Calculated properties

HSE06 hybrid DFT gives YAg16Al7B8O32 (I-4) a conventional cell volume of 1428 Å³, a number of formula units Z of 2 and a volume per atom of 11.16 Å³.

DFT (PBEsol) predicts that Mn2Co5RhAl8 (I4/mmm) has a conventional cell volume of 378.2 Å³ and a number of formula units Z of 2.

r2SCAN meta-GGA predicts that CsCl-type MgPd (Pm-3m) has a conventional cell volume of 31.64 Å³ and a number of atoms in the cell of 2.

MACE-MPA-0 (machine-learned potential) gives SnC3Si (R3m) a conventional cell volume (hexagonal axes, Z = 6) of 354.3 Å³.

DFT (PBEsol) predicts that Co3Pt2Ni3 (P4mm) has a conventional cell volume (8 atoms) of 93.46 Å³.

DFT (PBEsol) predicts that MnFeNi2 (I-4m2) (remark: not the ground state) has a conventional cell volume (Z = 2) of 82.10 Å³.

r2SCAN+rVV10 gives Zr3TiO8 (I-42m) a conventional cell volume of 263.8 Å³ and a number of atoms in the cell of 24.

SevenNet-0 (machine-learned potential) gives GaAlP2 (Cm) a conventional cell volume of 668.2 Å³, a number of formula units Z of 8 and a volume per atom of 20.88 Å³.

MACE-MPA-0 (machine-learned potential) predicts that CdCu3O4 (Pm) has a conventional cell volume of 101.0 Å³ and a number of formula units Z of 1.

MACE-MPA-0 (machine-learned potential) gives Rh7Sn3 (C2/m) a conventional cell volume of 316.4 Å³, a number of atoms in the cell of 20 and a volume per atom of 15.82 Å³.

r2SCAN+rVV10 gives Sc4CI2Br3 (C2/m) a conventional cell volume (Z = 2) of 486.6 Å³ and a volume per atom of 24.33 Å³.

AM05 gives Cs2CaCd2S4 (C2/m) a conventional cell volume of 518.9 Å³ and a number of atoms in the cell of 18.

r2SCAN+rVV10 predicts that CsHgNbCl6 (P312) has a conventional cell volume of 318.2 Å³ and a number of formula units Z of 1.

r2SCAN+rVV10 predicts that HfGeO4 (I4_1/a) has a conventional cell volume (24 atoms) of 246.1 Å³ and a volume per atom of 10.25 Å³.

MACE-MPA-0 (machine-learned potential) predicts that PdZnAl (F-43m) has a conventional cell volume (12 atoms) of 210.5 Å³.

HSE06 hybrid DFT predicts that CaMgAl4 (F-43m) has a conventional cell volume of 483.4 Å³ and a number of atoms in the cell of 24.